Simulation summary

| formula | symmetry | system | method | remark | result |
|---|---|---|---|---|---|
| AgBi₂TaO₄(TeO₃)₂ | P1̄, No. 2 | - | HSE06 | - | magnetic moment 0.0 μB/atom |
| Sr₂Bi₂O₅ | P2₁/c, No. 14 | - | r2SCAN shifted to the HSE06 gap | - | refractive index at 589 nm (nearly perpendicular to the bc plane) 2.18; refractive index at 589 nm (along b) 2.23; refractive index at 589 nm (at 9° from c) 2.37 |
| Ga5AlP2Sb4 | C2 | -2.4% biaxial strain in the (001) plane | r²SCAN | - | volume 25 Å³/atom |
| P61 In2Se3(10-10) on Pmn21 Ag3PS4(100), fit 2 | - | - | r2SCAN+rVV10 with HSE06 band edges | - | valence offset (film less substrate) 0.269 eV; conduction offset (film less substrate) -0.163 eV |
| Al₃NP₂ | Imm2, No. 44 | P = 5 GPa | PBEsol | without LO-TO splitting | highest zone-center phonon 689 cm-1 |
| Co28Ni | I-43m | - | r²SCAN | - | density 9.01 g/cm³; cohesive energy 4.68 eV/atom; states at Fermi level 0.77 per eV per atom |
| Mg2WRh3 | P4/mmm | - | r²SCAN | - | resistivity times mean free path along worst axis 9.62 ×10⁻¹⁶ Ω m² |
| Bi₂MgO₅ | P2₁/c, No. 14 | - | r²SCAN | - | volume 15 Å³/atom |